When AsGeHf₂IrLu (Pmmn) is calculated with r2SCAN, the cell volume is 475.0 Å³ and the number of formula units Z is 4.
We ran PBEsol on hexagonal Ni₂Si and found that its conventional cell volume (6 atoms) is 63.73 Å³ and its volume per atom is 10.62 Å³.
We ran PET-OMat-S (machine-learned potential) on Re₂V (I4/mmm) and found that its volume of the unit cell (6 atoms) is 86.35 Å³ and its volume per atom is 14.39 Å³.
When CdCs₂HgLi₂Se₄ (C222) is calculated with PBEsol, the unit-cell volume (20 atoms) is 551.4 Å³.
We ran LDA on SSeTe₂Ti₂ (P3m1) and found that its cell volume is 132.8 Å³ and its number of formula units Z is 1.
We ran r2SCAN on N₄NbTi₃ (Pm3̄m) and found that its volume of the conventional unit cell (8 atoms) is 78.64 Å³.
When HfN₂U (I4₁/amd) is calculated with r2SCAN, the volume of the conventional unit cell (16 atoms) is 210.2 Å³.
When NaBCNH₃ (P3̄m1) is calculated with HSE06, the conventional cell volume is 171.1 Å³ and the number of atoms in the cell is 14.
We ran r2SCAN+rVV10 on Bi₃Ca₂Cs₃Mg (Pmmn) and found that its volume of the conventional unit cell is 756.7 Å³, its number of formula units Z is 2 and its volume per atom is 42.04 Å³.
We ran r2SCAN on O₄SnV (Pmn2₁) and found that its unit cell volume (Z = 2) is 144.7 Å³ and its volume per atom is 12.05 Å³.
We ran PBE+D3(BJ) on In2GaSe2S (Cm) and found that its conventional cell volume is 640.4 Å³ and its number of atoms in the cell is 24.
When In4SbP3 (P-43m) is calculated with PET-OMat-S (machine-learned potential), the volume of the unit cell (8 atoms) is 230.7 Å³.
When PtS₆SnTi (R3) is calculated with r2SCAN+D3(BJ), the unit cell volume (hexagonal axes, 27 atoms) is 561.1 Å³.
We ran r2SCAN+U on BaSrFeWO6 (C2) and found that its cell volume V (20 atoms) is 263.8 Å³.
We ran rVV10 on Hg₃Se₄Tl₂ (C2/c) and found that its unit cell volume is 1063 Å³ and its number of formula units Z is 4.
We ran r2SCAN on C₂SSbV₄ (P6̄m2) and found that its cell volume (8 atoms) is 99.44 Å³.
We ran MACE-MPA-0 (machine-learned potential) on Hf12CoPt3 (Fm-3) and found that its unit cell volume (64 atoms) is 1252 Å³ and its volume per atom is 19.57 Å³.
When NNiSbTh (P4/nmm) is calculated with r2SCAN, the unit cell volume (8 atoms) is 152.5 Å³.
When BaO₆Ra₂W (C2/m) is calculated with r2SCAN, the volume of the unit cell (Z = 2) is 350.8 Å³ and the volume per atom is 17.54 Å³.
When FeMnNi (P3m1) is calculated with SevenNet-0 (machine-learned potential), the unit cell volume is 31.95 Å³ and the number of formula units Z is 1.
When Br₂I₄NpTl₂ (C2/m) is calculated with r2SCAN+rVV10, the volume of the conventional unit cell (Z = 2) is 702.5 Å³.
When NaIrTe2 (P63/mmc) is calculated with PBEsol, the cell volume (Z = 2) is 205.7 Å³.
We ran LAK on TaCu2Al (P4/mmm) and found that its cell volume (Z = 1) is 58.53 Å³.
We ran PBEsol on Pd₈Pt (I4/mmm) and found that its unit cell volume is 262.7 Å³ and its number of atoms in the cell is 18.